Calculated properties

[r2SCAN+rVV10] Gd2SnO4 in Pnma (remark: the magnetic order is undecided): total magnetic moment per atom = 0.00 μB per atom
[r²SCAN] Cs2KOsO6 in Pmn2_1 (remark: the magnetic order is undecided): total magnetic moment per atom = 0.10 μB per atom